First-principles data

tetragonal CuMg₅Ni₂O₈ (P4/mmm)
functional: HSE06
calculated Eg: 1.37 eV

Pr2(C2O4)3·6H2O (P-1)
functional: r2SCAN+rVV10
remark: 4f levels left out
calculated Eg: 3.59 eV

triclinic EuCdP₂O₇ (P-1)
functional: HSE06
calculated Eg: 1.57 eV

tetragonal Ba₂MgZnGe₂ (P-4m2)
functional: PBEsol
calculated Eg: 0.00 eV

hexagonal Hf₂TaMn₃ (P6₃/mmc)
functional: r2SCAN
calculated Eg: 0.00 eV

monoclinic Y₆PTe₅ (C2/m)
functional: r2SCAN+rVV10
calculated Eg: 0.00 eV

cubic RhPTe (P2₁3)
functional: HSE06
calculated Eg: 1.26 eV

Ag3AsS4 (I-42m), (100) surface, 8.4 Å film
functional: HSE06
calculated Eg: 2.03 eV

SmDyBr3 (C2/m)
functional: r2SCAN+rVV10
remark: 4f levels left out
calculated Eg: 0.76 eV

rhombohedral In₂Al₃P₂Sb₃ (R3m)
functional: HSE06
calculated Eg: 0.42 eV

Pa3N4Se (P4/mmm)
functional: r2SCAN
calculated Eg: 0.00 eV

Ga6Cr4Se15 (Cm)
functional: HSE06
calculated Eg: 0.69 eV